Calculated properties

r2SCAN run on CaMg4Rh (Pmma, orthorhombic) finished: L* = 81, redness (a*) = 4, b* value = -1, C* = 4
r2SCAN run on Y2Ru5AlSi2 (P4/mbm) finished: L* = 71, redness (a*) = 0.00, b* value = -4, C* = 4
r2SCAN run on CaCu4Sn2 (I4/mcm, tetragonal) finished: L* = 78, redness (a*) = 0.00, b* value = -1, C* = 1
r2SCAN run on Mg2Pd2In (Immm, orthorhombic) finished: L* = 79, redness (a*) = 1, b* value = 7, C* = 7